Crystal; Symmetry; Method; Remark; Result
Ge4Sn2STe5; Cm; DFT-PBEsol; -; conventional cell volume (24 atoms) 638.1 Å³
Na₂InGaTe₄; I4̄2m; DFT (r2SCAN); -; "conventional cell volume 579.1 Å³; number of atoms in the cell 16; volume per atom 36.19 Å³"
B2 ruthenium aluminide; Pm3̄m; LAK; -; "conventional cell volume 27.13 Å³; number of formula units Z 1"
Zn₄S₃Se; P3m1; SCAN; doubtful: the cell isn't fully relaxed; "conventional cell volume 160.9 Å³; number of atoms in the cell 8"
ScReC₂; P6₃/mmc; DFT-PBEsol; -; "conventional cell volume (Z = 2) 84.62 Å³; volume per atom 10.58 Å³"
LaCoC; P21/c; DFT (r2SCAN); -; conventional cell volume (Z = 4) 186.9 Å³
GeSi₂N₄; Pm; GFN1-xTB (tight binding); -; "conventional cell volume 165.4 Å³; number of atoms in the cell 14"
V₆Mo₅Rh; Immm; DFT (r2SCAN); -; "conventional cell volume (24 atoms) 339.1 Å³; volume per atom 14.13 Å³"